Computed values

1. hexagonal Li2O2 (P-62m): r²SCAN highest linear electro-optical (Pockels) coefficient 0.50 pm/V, maximum electro-optic figure of merit n³r 1.83 pm/V, maximum electro-optic figure of merit n³r/ε (ε along the field) 0.27 pm/V
2. ZnSiAsP (I212121): r²SCAN highest linear electro-optical (Pockels) coefficient 2.73 pm/V, maximum electro-optic figure of merit n³r 88.7 pm/V, maximum electro-optic figure of merit n³r/ε (ε along the field) 7.46 pm/V
3. orthorhombic Mg2TaN3 (Cmc21): r²SCAN highest linear electro-optical (Pockels) coefficient 1.15 pm/V, maximum electro-optic figure of merit n³r 13.2 pm/V, maximum electro-optic figure of merit n³r/ε (ε along the field) 1.31 pm/V
4. orthorhombic CuBSe2 (Pna21): r²SCAN highest linear electro-optical (Pockels) coefficient 0.60 pm/V, maximum electro-optic figure of merit n³r 15.3 pm/V, maximum electro-optic figure of merit n³r/ε (ε along the field) 1.55 pm/V
5. orthorhombic FeP4 (C2221): r²SCAN highest linear electro-optical (Pockels) coefficient 1.16 pm/V, maximum electro-optic figure of merit n³r 81.8 pm/V, maximum electro-optic figure of merit n³r/ε (ε along the field) 3.32 pm/V
6. α-BeSO4: r²SCAN highest linear electro-optical (Pockels) coefficient 0.69 pm/V, maximum electro-optic figure of merit n³r 2.47 pm/V, maximum electro-optic figure of merit n³r/ε (ε along the field) 0.57 pm/V
7. cubic ZrRhSb (F-43m): r²SCAN highest linear electro-optical (Pockels) coefficient 0.72 pm/V, maximum electro-optic figure of merit n³r 41.9 pm/V, maximum electro-optic figure of merit n³r/ε (ε along the field) 1.94 pm/V, RI 3.883